At the HSE06 with spin–orbit coupling level, electrons in the conduction band of Zn(NO3)2·2H2O (space group P21/c, #14) (remark: The electrons are so heavy that they may hop rather than move in bands, which the calculation assumes) shows a S at carrier concentration 1e+18 cm⁻³ and T = 600 K of -802 μV/K, a S at carrier concentration 1e+19 cm⁻³ and T = 600 K of -603 μV/K, a S at carrier concentration 1e+20 cm⁻³ and T = 600 K of -405 μV/K and a S at carrier concentration 1e+21 cm⁻³ and T = 600 K of -204 μV/K. According to r2SCAN+U with spin–orbit coupling, electrons in the conduction band of Zn2Ni3O8 (space group C2/m, #12) (remark: The undoped crystal's own electrons and holes change the coefficient by 10 μV/K or more up to 10¹⁹ per cm³ at 900 K, and the second set's often at heavier doping and lower temperature too. Those values hang on the gap, and on giving electrons and holes the same relaxation time. HSE06 gives these bands a gap of 2.32 eV) has a S at carrier concentration 1e+18 cm⁻³ and T = 600 K of -782 μV/K, a S at carrier concentration 1e+19 cm⁻³ and T = 600 K of -584 μV/K, a S at carrier concentration 1e+20 cm⁻³ and T = 600 K of -388 μV/K and a S at carrier concentration 1e+21 cm⁻³ and T = 600 K of -201 μV/K. At the HSE06 with spin–orbit coupling level, holes in the valence band of tetragonal perovskite SrHfO3 shows a S at carrier concentration 1e+18 cm⁻³ and T = 600 K of 823 μV/K, a S at carrier concentration 1e+19 cm⁻³ and T = 600 K of 625 μV/K, a S at carrier concentration 1e+20 cm⁻³ and T = 600 K of 427 μV/K and a S at carrier concentration 1e+21 cm⁻³ and T = 600 K of 232 μV/K. At the r2SCAN with spin–orbit coupling level, holes in the valence band of SrNb2O4 (space group Pbcm, #57) shows a S at carrier concentration 1e+18 cm⁻³ and T = 600 K of 534 μV/K, a S at carrier concentration 1e+19 cm⁻³ and T = 600 K of 338 μV/K, a S at carrier concentration 1e+20 cm⁻³ and T = 600 K of 157 μV/K and a S at carrier concentration 1e+21 cm⁻³ and T = 600 K of 51 μV/K. At the r2SCAN with spin–orbit coupling level, holes in ScB2C2 (space group Pbam) (remark: The undoped crystal's own electrons and holes change the coefficient by 10 μV/K or more up to 10²¹ per cm³ at 300 K, up to 10²¹ at 600 K and up to 10²¹ at 900 K, and the second set's often at heavier doping and lower temperature too. Those values, of which some even have their sign reversed, hang on the overlap, and on giving electrons and holes the same relaxation time. r2SCAN can close a real gap) shows a S at carrier concentration 1e+18 cm⁻³ and T = 600 K of -5 μV/K, a S at carrier concentration 1e+19 cm⁻³ and T = 600 K of -5 μV/K, a S at carrier concentration 1e+20 cm⁻³ and T = 600 K of -5 μV/K and a S at carrier concentration 1e+21 cm⁻³ and T = 600 K of -6 μV/K. At the HSE06 with spin–orbit coupling level, electrons in BaAgSF (space group P4/nmm) shows a S at carrier concentration 1e+18 cm⁻³ and T = 600 K of -469 μV/K, a S at carrier concentration 1e+19 cm⁻³ and T = 600 K of -274 μV/K and a S at carrier concentration 1e+20 cm⁻³ and T = 600 K of -109 μV/K. At the r2SCAN with spin–orbit coupling level, electrons in Sr2PdZrO6 (space group P21/c) shows a S at carrier concentration 1e+18 cm⁻³ and T = 600 K of -695 μV/K, a S at carrier concentration 1e+19 cm⁻³ and T = 600 K of -496 μV/K, a S at carrier concentration 1e+20 cm⁻³ and T = 600 K of -299 μV/K and a S at carrier concentration 1e+21 cm⁻³ and T = 600 K of -107 μV/K. According to HSE06 with spin–orbit coupling, electrons in the conduction band of BaLu2O4 (space group Pnma, #62) has a S at carrier concentration 1e+18 cm⁻³ and T = 600 K of -531 μV/K, a S at carrier concentration 1e+19 cm⁻³ and T = 600 K of -334 μV/K, a S at carrier concentration 1e+20 cm⁻³ and T = 600 K of -153 μV/K and a S at carrier concentration 1e+21 cm⁻³ and T = 600 K of -40 μV/K. At the r2SCAN with spin–orbit coupling level, electrons in Ba4BiSbO (space group I4mm) (remark: The undoped crystal's own electrons and holes change the coefficient by 10 μV/K or more up to 10¹⁸ per cm³ at 900 K, and the second set's often at heavier doping and lower temperature too. Those values hang on the gap, and on giving electrons and holes the same relaxation time. r2SCAN usually makes a gap too narrow. HSE06 gives these bands a gap of 0.70 eV) shows a S at carrier concentration 1e+18 cm⁻³ and T = 600 K of -421 μV/K, a S at carrier concentration 1e+19 cm⁻³ and T = 600 K of -239 μV/K, a S at carrier concentration 1e+20 cm⁻³ and T = 600 K of -99 μV/K and a S at carrier concentration 1e+21 cm⁻³ and T = 600 K of -67 μV/K. According to r2SCAN with spin–orbit coupling, holes in Cu2MgSiSe4 (space group I-42m) has a S at carrier concentration 1e+18 cm⁻³ and T = 600 K of 688 μV/K, a S at carrier concentration 1e+19 cm⁻³ and T = 600 K of 491 μV/K, a S at carrier concentration 1e+20 cm⁻³ and T = 600 K of 301 μV/K and a S at carrier concentration 1e+21 cm⁻³ and T = 600 K of 151 μV/K. At the HSE06 with spin–orbit coupling level, holes in the valence band of LaTiAsO2 (space group Cmcm, #63) shows a S at carrier concentration 1e+18 cm⁻³ and T = 600 K of -12 μV/K, a S at carrier concentration 1e+19 cm⁻³ and T = 600 K of 63 μV/K and a S at carrier concentration 1e+20 cm⁻³ and T = 600 K of 78 μV/K. At the r2SCAN with spin–orbit coupling level, electrons in the conduction band of YbMg2Bi2 (space group P-3m1, #164) (remark: The undoped crystal's own electrons and holes change the coefficient by 10 μV/K or more up to 10²⁰ per cm³ at 300 K, up to 10²⁰ at 600 K and up to 10²¹ at 900 K, and the second set's often at heavier doping and lower temperature too. Those values hang on the overlap, and on giving electrons and holes the same relaxation time. r2SCAN can close a real gap) shows a S at carrier concentration 1e+18 cm⁻³ and T = 600 K of -86 μV/K, a S at carrier concentration 1e+19 cm⁻³ and T = 600 K of -86 μV/K, a S at carrier concentration 1e+20 cm⁻³ and T = 600 K of -84 μV/K and a S at carrier concentration 1e+21 cm⁻³ and T = 600 K of -62 μV/K. According to HSE06 with spin–orbit coupling, holes in the valence band of CsAu3S2 (space group P-3m1, #164) has a S at carrier concentration 1e+18 cm⁻³ and T = 600 K of 578 μV/K, a S at carrier concentration 1e+19 cm⁻³ and T = 600 K of 381 μV/K, a S at carrier concentration 1e+20 cm⁻³ and T = 600 K of 195 μV/K and a S at carrier concentration 1e+21 cm⁻³ and T = 600 K of 67 μV/K. According to HSE06 with spin–orbit coupling, electrons in the conduction band of antiferroelectric NaCN (space group Pmmn, #59) has a S at carrier concentration 1e+18 cm⁻³ and T = 600 K of -797 μV/K, a S at carrier concentration 1e+19 cm⁻³ and T = 600 K of -599 μV/K, a S at carrier concentration 1e+20 cm⁻³ and T = 600 K of -401 μV/K and a S at carrier concentration 1e+21 cm⁻³ and T = 600 K of -203 μV/K. According to HSE06 with spin–orbit coupling, holes in the valence band of SrAl2Ge2 (space group P-3m1, #164) has a S at carrier concentration 1e+18 cm⁻³ and T = 600 K of -81 μV/K, a S at carrier concentration 1e+19 cm⁻³ and T = 600 K of -70 μV/K, a S at carrier concentration 1e+20 cm⁻³ and T = 600 K of 41 μV/K and a S at carrier concentration 1e+21 cm⁻³ and T = 600 K of 54 μV/K. At the r2SCAN with spin–orbit coupling level, holes in AgHg2InS4 (space group I-42m) (remark: The undoped crystal's own electrons and holes change the coefficient by 10 μV/K or more up to 10¹⁹ per cm³ at 600 K and up to 10²⁰ at 900 K, and the second set's often at heavier doping and lower temperature too. Those values, of which some even have their sign reversed, hang on the gap, and on giving electrons and holes the same relaxation time. r2SCAN usually makes a gap too narrow. HSE06 gives these bands a gap of 0.90 eV) shows a S at carrier concentration 1e+18 cm⁻³ and T = 600 K of -109 μV/K, a S at carrier concentration 1e+19 cm⁻³ and T = 600 K of 359 μV/K, a S at carrier concentration 1e+20 cm⁻³ and T = 600 K of 267 μV/K and a S at carrier concentration 1e+21 cm⁻³ and T = 600 K of 118 μV/K.